Computed values

Cu2MgGeTe4 (I-42m) by MN15 → volume 28.5 A^3/atom
MgSi (Cmcm) by r2SCAN → C11 99.6 GPa, C12 43.7 GPa, C13 39.3 GPa, C22 109 GPa, C23 43.7 GPa, C33 159 GPa
WSTe (Pmma), two-dimensional (2D) nanosheet, 2-layer slab by PET-OMAD-S+D3(BJ) (machine-learned potential) → cleavage energy Ecl 0.96 J/m2
CsBaBi2 (C2/m) by r2SCAN → net spin moment 0.00 μB/atom
TaNb11Si11B (Imm2) by r2SCAN → formation energy with respect to competing phases 80 meV/atom, cohesive energy Ec 6.25 eV/atom, DOS(EF) 0.47 per eV per atom
Zn2NBr (Pna21) by r2SCAN (remark: signs depend on the cell's orientation) → second-order NLO tensor element d33 -3.58 pm/V, second-order NLO tensor element d32 1.80 pm/V, second-order NLO tensor element d31 1.23 pm/V
FeCo3 (Immm), (112) facet by r2SCAN → electron work function 4.56 eV
BiZnF5 (C2/c), electrons by HSE06 + spin-orbit coupling → peak thermoelectric power factor per relaxation time at 300 K 8.3 ×10¹⁰ W/(m K² s), peak thermoelectric power factor per relaxation time at 600 K 17 ×10¹⁰ W/(m K² s), peak thermoelectric power factor per relaxation time at 900 K 20 ×10¹⁰ W/(m K² s)